Computed values

alpha-MnSe (space group Fm-3m) was studied in r2SCAN, where its constant-volume heat capacity at 50 K equals 20.0 J/(mol K), its constant-volume heat capacity at 100 K equals 37.8 J/(mol K), its constant-volume heat capacity at 200 K equals 46.4 J/(mol K), its constant-volume heat capacity at 298 K equals 48.2 J/(mol K), its constant-volume heat capacity at 600 K equals 49.4 J/(mol K) and its constant-volume heat capacity at 1000 K equals 49.8 J/(mol K). In the lab, it shows a heat capacity of 12.2 cal/(mol K) (287 K, calorimetry).

Within PBEsol+DMFT, Co₂P₂Zr (space group P3̄m1, no. 164) is found to have a γ_el of 14.145 mJ/(mol K²).